| Formula | Symmetry | System | Method | Remark | Result |
|---|---|---|---|---|---|
| MgMoTeO6 | P21212 | O vacancy, site 4c at 0.15 0.28 0.57 | r²SCAN+rVV10 with HSE06 band edges | further charges may be stable | number of unpaired electrons per defect of charge +2 0.00; number of unpaired electrons per defect of charge +1 1; number of unpaired electrons per defect of charge -2 0.00 |
| olivine-type SnMg$_{2}$S$_{4}$ | - | Sb$_\text{Sn}$ | r²SCAN with HSE06 band edges | - | number of unpaired electrons per defect of charge +1 0.00; number of unpaired electrons per defect of charge 0 1; number of unpaired electrons per defect of charge -1 0.00 |
| AlLi$_{3}$N$_{2}$ | No. 206 | Al$_\text{i}$ | r²SCAN with HSE06 band edges | further charges may be stable | number of unpaired electrons per defect of charge +3 0.00; number of unpaired electrons per defect of charge +2 1; number of unpaired electrons per defect of charge +1 0.00 |
| ordoñezite (ZnSb$_{2}$O$_{6}$) | - | N$_\text{O}$, site 4f at 0.31 0.31 0 | r²SCAN with HSE06 band edges | - | number of unpaired electrons per defect of charge 0 1; number of unpaired electrons per defect of charge -1 0.00 |
| AgGaP2Se6 | P-31c | Ag vacancy | r²SCAN+rVV10 with HSE06 band edges | further charges may be stable | number of unpaired electrons per defect of charge 0 1; number of unpaired electrons per defect of charge -1 0.00 |
| wolframite-type VInO$_{4}$ | - | Si$_\text{V}$ | r²SCAN with HSE06 band edges | - | number of unpaired electrons per defect of charge +2 1; number of unpaired electrons per defect of charge +1 0.00; number of unpaired electrons per defect of charge 0 1; number of unpaired electrons per defect of charge -1 0.00 |
| Na$_{2}$Sb$_{4}$O$_{7}$ | No. 15 | Mg$_\text{Na}$ | r²SCAN with HSE06 band edges | - | number of unpaired electrons per defect of charge +1 0.00; number of unpaired electrons per defect of charge 0 1; number of unpaired electrons per defect of charge -1 0.00 |
| SnTiCa$_{2}$Si$_{2}$O$_{10}$ | No. 2 | Al$_\text{Ti}$ | r²SCAN with HSE06 band edges | - | number of unpaired electrons per defect of charge +1 0.00; number of unpaired electrons per defect of charge 0 1; number of unpaired electrons per defect of charge -1 0.00 |
| Bi7Ta3O18 | P1 | Cl on O's site, site 1a at 0.12 0.51 0.43 | r²SCAN with HSE06 band edges | - | number of unpaired electrons per defect of charge +1 0.00; number of unpaired electrons per defect of charge 0 1; number of unpaired electrons per defect of charge -1 0.00 |
| GaInN$_{2}$ | No. 122 | V$_\text{N}$ | r²SCAN with HSE06 band edges | further charges may be stable | number of unpaired electrons per defect of charge +3 0.00; number of unpaired electrons per defect of charge +2 1; number of unpaired electrons per defect of charge +1 0.00 |
| Na$_{3}$SiSe$_{4}$ | No. 14 | V$_\text{Si}$, site 4e at 0.11 0.22 0.03 | r²SCAN+rVV10 with HSE06 band edges | further charges may be stable | number of unpaired electrons per defect of charge 0 0.00; number of unpaired electrons per defect of charge -1 1 |
| SiO$_{2}$ | No. 122 | Li$_\text{i}$ | r²SCAN with HSE06 band edges | further charges may be stable | number of unpaired electrons per defect of charge +1 0.00; number of unpaired electrons per defect of charge 0 1 |
| La$_{2}$O$_{2}$Se | No. 164 | N$_\text{O}$ | r²SCAN with HSE06 band edges | - | number of unpaired electrons per defect of charge +2 1; number of unpaired electrons per defect of charge +1 0.00; number of unpaired electrons per defect of charge 0 1; number of unpaired electrons per defect of charge -1 0.00 |
| Rb$_{2}$GeS$_{3}$ | No. 12 | N$_\text{S}$, site 4g at 0 0.26 0 | r²SCAN+rVV10 with HSE06 band edges | - | number of unpaired electrons per defect of charge +2 1; number of unpaired electrons per defect of charge +1 0.00; number of unpaired electrons per defect of charge 0 1; number of unpaired electrons per defect of charge -1 0.00 |
| wurtzite AlAs | - | Eu$_\text{Al}$ | r²SCAN with HSE06 band edges | - | number of unpaired electrons per defect of charge 0 6; number of unpaired electrons per defect of charge -1 7 |
| Y$_{3}$LaO$_{6}$ | No. 5 | N$_\text{O}$, site 4c at 0.16 0.41 0.02 | r²SCAN with HSE06 band edges | further charges may be stable | number of unpaired electrons per defect of charge +2 1; number of unpaired electrons per defect of charge 0 1; number of unpaired electrons per defect of charge -1 0.00 |
| Ca$_{4}$Si$_{2}$O$_{7}$F$_{2}$ | No. 14 | La$_\text{Ca}$, site 4e at 0.03 0.08 0.32 | r²SCAN with HSE06 band edges | further charges may be stable | number of unpaired electrons per defect of charge +1 0.00; number of unpaired electrons per defect of charge 0 1 |
| GaLaTe$_{2}$ | No. 11 | O$_\text{Te}$, site 2e at 0.7 0.25 0.42 | r²SCAN+rVV10 with HSE06 band edges | further charges may be stable | number of unpaired electrons per defect of charge 0 0.00; number of unpaired electrons per defect of charge -2 0.00; number of unpaired electrons per defect of charge -3 1; number of unpaired electrons per defect of charge -4 0.00 |
| monoclinic GeP | No. 12 | V$_\text{Ge}$, site 4i at 0.25 0 0.71 | r²SCAN+rVV10 with HSE06 band edges | further charges may be stable | number of unpaired electrons per defect of charge -1 1; number of unpaired electrons per defect of charge -2 0.00 |
| WCoLa$_{3}$O$_{6}$S$_{3}$ | No. 176 | V$_\text{S}$ | r²SCAN with HSE06 band edges | further charges may be stable | number of unpaired electrons per defect of charge +2 0.00; number of unpaired electrons per defect of charge 0 2 |
| Al$_{10}$ZnO$_{16}$ | No. 160 | Si$_\text{Al}$, site 3a at 0 0 0.31 | r²SCAN with HSE06 band edges | further charges may be stable | number of unpaired electrons per defect of charge +1 0.00; number of unpaired electrons per defect of charge 0 1 |
| SnCdCu$_{2}$Se$_{2}$S$_{2}$ | No. 5 | Sb$_\text{Sn}$ | r²SCAN with HSE06 band edges | - | number of unpaired electrons per defect of charge +1 0.00; number of unpaired electrons per defect of charge 0 1 |
| La2MgTiO6 | P21/c | F on O's site, site 4e at 0.33 0.22 0.04 | r²SCAN with HSE06 band edges | further charges may be stable | number of unpaired electrons per defect of charge +1 0.00; number of unpaired electrons per defect of charge 0 1 |
| BaS$_{2}$ | No. 15 | O$_\text{S}$ | r²SCAN+rVV10 with HSE06 band edges | further charges may be stable | number of unpaired electrons per defect of charge +1 1; number of unpaired electrons per defect of charge 0 0.00 |